DFT results

Compound	Space group	Method	Result
AsBi3Se2	C2/c	r2SCAN+rVV10	CIELAB lightness L* 90; a* -1; b* -1; chroma in the CIE L*a*b* colour space 1
In3La	P6_3/mmc	r²SCAN	Drude plasma energy ħΩ_p 3.96 eV; Fermi-surface rms average of vF 6.90 ×10⁵ m/s; product of electrical resistivity ρ and carrier mean free path λ 23.0 ×10⁻¹⁶ Ω m²; minimum plasma frequency 3.71 eV; ħω_p (max) 4.42 eV; product of resistivity and electron mean free path along the most favourable axis 18.7 ×10⁻¹⁶ Ω m²